First-principles data

* Pd₂As (space group Cmc2₁): DFT-r2SCAN unit-cell volume 375.6 Å³, number of formula units Z 8
* WMoSrS₆ (space group C2/m): DFT-PBEsol unit cell volume 825.3 Å³, number of formula units Z 4
* Zr₂At₅Cl (space group Amm2): r²SCAN+rVV10 volume of the conventional unit cell (16 atoms) 634.2 Å³
* SrTaSbO6 (space group P312): DFT-r2SCAN cell volume (Z = 1) 131.2 Å³
* FeAl15Sn8O32 (space group P1): DFT-r2SCAN volume of the conventional unit cell 791.8 Å³, number of formula units Z 1
* AlB2-type YB₂: HISS unit cell volume 35.89 Å³, number of formula units Z 1
* Mg3CrO6 (space group R3): OFR2 unit cell volume (hexagonal axes, Z = 3) 296.2 Å³, volume per atom 9.873 Å³
* Ru₃MoV₁₂ (space group P4/mmm): DFT-r2SCAN unit-cell volume 212.8 Å³, number of formula units Z 1
* BaAl2S4 (space group I422): HISS unit-cell volume 356.3 Å³, number of formula units Z 2
* AlBN2 (space group P3m1): DFT-r2SCAN unit cell volume 32.87 Å³, number of formula units Z 1
* Al₂BiLaO₆ (space group I4̄2m): DFT-PBE volume of the unit cell 222.4 Å³, number of atoms in the cell 20, volume per atom 11.12 Å³
* Ru₂V₂Ti₂TaZr (space group P4̄m2): DFT-r2SCAN cell volume (8 atoms) 127.7 Å³
* CuCd₅ (space group P4/mmm): PET-OMAD-S (machine-learned potential) unit cell volume 113.0 Å³, number of formula units Z 1
* AgCuAu2Sn2 (space group Immm): AM05 volume of the conventional unit cell 227.1 Å³, number of formula units Z 2
* IrLaI (space group P4/nmm): DFT-r2SCAN volume of the conventional unit cell 184.5 Å³, number of formula units Z 2
* La₂ScYO₆ (space group P3̄m1): DFT-PBEsol unit cell volume (10 atoms) 158.3 Å³, volume per atom 15.83 Å³